chalcopyrite magnesium silicon phosphide, gap: G0W0, wavelength: 589, thickness: 500 | r2SCAN with independent particles and G0W0's gap, at 589 nm | refractive index at 589 nm (for photon energies below the direct gap) 2.884 | birefringence at 589 nm (if below the direct band gap) 0.033